Computed values

Calculations on Y2MnO4 in Pbam, orthorhombic with r2SCAN yield a total spin moment per formula unit of 0.00 μB.